Simulation summary

According to r2SCAN+rVV10, BaPbSnCl6 (P42nm) has a barium electric field gradient (V$_{zz}$) of 5.98 ×10²¹ V/m², an EFG asymmetry parameter η at the Ba site of 0.12, an abs(C$_{Q}$) for Ba of 34.1 MHz, a highest Ba NQR frequency of 17.1 MHz, a lead electric field gradient (V$_{zz}$) of -5.88 ×10²¹ V/m² and an EFG asymmetry parameter η at the Pb site of 0.99.
At the r²SCAN level, TaTiMn$_{4}$B$_{2}$ (C2/m) (2:2 superlattice) shows a net magnetization of 0.49 μB per atom.
According to r2SCAN+rVV10, Ta$_{2}$O$_{3}$(SeO$_{4}$)$_{2}$ (R-3m) has a G of 44.9 GPa, an elastic modulus of 110 GPa, a negative ratio of transverse to axial strain of 0.22, a mass density of 5.43 g/cm³, a modulus of hydrostatic compression of 51.1 GPa and an elastic anisotropy (universal index) of 1.9.
At the r2SCAN+rVV10 level, KMn$_{2}$Cr$_{3}$Te$_{8}$ (C2/m) shows a Bader volume averaged over K sites of 24.0 Å^3, a Bader volume averaged over Mn sites of 13.0 Å^3, a Bader volume averaged over Cr sites of 12.3 Å^3 and a Bader volume averaged over Te sites of 36.5 Å^3.
At the AM05 level, PuPt3 (Pm-3m) (remark: doubtful) shows a formation energy per atom of -0.74 eV atom⁻¹. Measurements on PuPt3 (Pm-3m) find a formation enthalpy of -219 kJ/mol (298 K, Knudsen effusion mass spectrometry).
At the r²SCAN level, Zr$_{2}$Pd$_{2}$Ag (P4/mbm) shows an elastic stiffness C11 of 190 GPa, an elastic stiffness C12 of 104 GPa, an elastic stiffness C13 of 119 GPa, an elastic stiffness C33 of 181 GPa, an elastic stiffness C44 of 49.6 GPa and an elastic stiffness C66 of 56.6 GPa.
At the r²SCAN level, Nb5In (P4/mmm) shows a lightness (L*) of 81, a CIELAB a* of 1, a b* value of 3 and a CIELAB chroma of 3.
According to r2SCAN+rVV10 shifted to the HSE06 gap, Pb$_{2}$HgCrO$_{6}$ (P-1) has a n (λ = 589 nm, E at 35° to b) of 2.36, a n (λ = 589 nm, E at 15° to c) of 2.38 and an index of refraction at 589 nm along a principal axis tilted 21° from a of 2.58.